First-principles data

Within r²SCAN, Sr6Sc2Al4O15 (strontium scandium aluminum oxide) (C2) is found to have a unit cell volume (Z = 2) of 731.7 Å³.
Within r²SCAN, Pb2CrTiO6 (lead chromium titanium oxide) (I4mm) is found to have a unit cell volume (Z = 2) of 257.4 Å³ and a volume per atom of 12.87 Å³.
Y4Al2O (I4/mmm) was studied in MACE-MPA-0 (machine-learned potential), where its unit cell volume (Z = 2) equals 339.0 Å³.
intermetallic Ta8Ru3In (P4/mmm) was studied in HSE, where its unit cell volume equals 205.6 Å³, its number of formula units Z equals 1 and its volume per atom equals 17.13 Å³.
chromium molybdate (Cr2Mo3O12) (R-3) was studied in r²SCAN+U, where its unit cell volume (hexagonal axes, Z = 6) equals 1703 Å³.
Within GGA-PBE, SnPbSi4Ge6 (Pm) is found to have a unit cell volume of 298.3 Å³, a number of formula units Z of 1 and a volume per atom of 24.85 Å³.
intermetallic Ti6InPb (Pm-3) was studied in r²SCAN, where its unit cell volume (Z = 1) equals 145.6 Å³.
Ca2N2F (C2/c) was studied in HSE, where its unit cell volume (Z = 4) equals 296.7 Å³ and its volume per atom equals 14.84 Å³.
Within r²SCAN+rVV10, Al3B2P5 (Imm2) is found to have a unit cell volume of 332.1 Å³, a number of atoms in the cell of 20 and a volume per atom of 16.61 Å³.
AgBiSb2Te4 (Fmmm) was studied in GGA-PBEsol, where its unit cell volume (Z = 4) equals 938.5 Å³ and its volume per atom equals 29.33 Å³.
Within rSCAN, half-Heusler ScNiSb (F-43m) is found to have a unit cell volume of 223.8 Å³, a number of formula units Z of 4 and a volume per atom of 18.65 Å³.
Sr6In2N (strontium indium nitride) (Fm-3m) was studied in r²SCAN, where its unit cell volume (Z = 4) equals 1242 Å³.
GaBF4 (I-42m) was studied in r²SCAN, where its unit cell volume equals 184.0 Å³ and its number of atoms in the cell equals 12.
intermetallic HfTiNbAu (P4mm) was studied in mBEEF, where its unit cell volume equals 71.14 Å³ and its number of formula units Z equals 1.
rock-salt CdTe (Fm-3m) was studied in HSE, where its unit cell volume equals 223.9 Å³ and its number of formula units Z equals 4.
Within PET-OMat-S+D3(BJ) (machine-learned potential), rhombohedral antimony triiodide (R-3) is found to have a unit cell volume (hexagonal axes, Z = 6) of 968.8 Å³.
Ti3Fe2Zn (P4/mmm) was studied in GGA-PBEsol, where its unit cell volume equals 79.20 Å³ and its number of atoms in the cell equals 6.
Within r²SCAN, NaYZrS4 (sodium yttrium zirconium sulfide) (P2/m) is found to have a unit cell volume (7 atoms) of 169.3 Å³.
Within r²SCAN, AsBO4Zn4 (I-4) is found to have a unit cell volume of 236.4 Å³, a number of atoms in the cell of 20 and a volume per atom of 11.82 Å³.
Within GGA-PBEsol, ordered Mg0.5Zn0.5O (P-6m2) is found to have a unit cell volume (4 atoms) of 44.69 Å³.
RbKCaH4 (rubidium potassium calcium hydride) (I4mm) was studied in revTPSS, where its unit cell volume equals 286.7 Å³ and its number of formula units Z equals 2.
Mn2Sb6Se11 (P-3m1) was studied in r²SCAN+rVV10, where its unit cell volume equals 511.9 Å³ and its number of formula units Z equals 1.
Within PET-OMat-S (machine-learned potential), simple cubic antimony is found to have a unit cell volume (1 atom) of 29.62 Å³ and a volume per atom of 29.62 Å³.
Within MACE-MPA-0+D3(BJ) (machine-learned potential), CsRbK2Au2Bi2 (Pm) is found to have a unit cell volume of 299.5 Å³, a number of formula units Z of 1 and a volume per atom of 37.44 Å³.